Ta4C3 (R3m); DFT (r2SCAN); density: 14.67 g cm⁻³; energy relative to competing phases: 59 meV atom⁻¹; E_coh per atom: 8.47 eV atom⁻¹; total DOS at the Fermi energy: 0.19 per eV per atom